Calculated properties

| compound | space group | theory | remark | formation energy [eV per atom] | experiment |
|---|---|---|---|---|---|
| Y2BiS2 | I4/mmm | WC | doubtful: it includes the strain energy of another functional's geometry | -1.35 | - |
| BaGa2SnS6 | C2/c | r²SCAN+rVV10 | - | -1.06 | - |
| AgNpSbS<sub>4</sub> | Imma, no. 74 | r²SCAN+rVV10 | - | -0.90 | - |
| CaMgMnN<sub>2</sub> | P-3m1, no. 164 | DFT-r2SCAN | - | -0.85 | - |
| Na<sub>4</sub>AuIBrCl | P2/m, no. 10 | DFT (LDA) | - | -1.29 | - |
| La5Bi3 | P63/mcm | DFT-r2SCAN | - | -1.00 | - |
| Li<sub>6</sub>Mn<sub>2</sub>O<sub>5</sub>F<sub>3</sub> | C2/m, no. 12 | r²SCAN+U | - | -2.54 | - |
| EuCu<sub>5</sub>In | R-3m, no. 166 | DFT-r2SCAN | - | -0.18 | - |
| KCuH<sub>3</sub> | I4/mmm, no. 139 | PET-OMat-S (machine-learned potential) | - | -0.03 | - |
| Y<sub>6</sub>BiO<sub>12</sub> | R-3, no. 148 | DFT-r2SCAN | - | -3.25 | - |
| Hf<sub>2</sub>Ni<sub>6</sub>Al | P-3m1, no. 164 | DFT-r2SCAN | - | -0.46 | - |
| CsNaWCl6 | P312 | SevenNet-0 (machine-learned potential) | - | -1.43 | - |
| SrIr2As2 | P3221 | DFT-r2SCAN | - | -0.72 | - |
| YPd<sub>3</sub>Bi<sub>3</sub> | Cmc2<sub>1</sub>, no. 36 | r²SCAN+rVV10 | - | -0.56 | - |
| Ta<sub>2</sub>O<sub>5</sub> | Pmmn, no. 59 | DFT-HSE06 | - | -2.94 | Ta2O5 (phase not stated): formation enthalpy = -488.8 kcal/mol (298 K, combustion calorimetry) |
| Ca<sub>4</sub>SeSF<sub>4</sub> | Cmmm, no. 65 | DFT-HSE06 | - | -3.25 | - |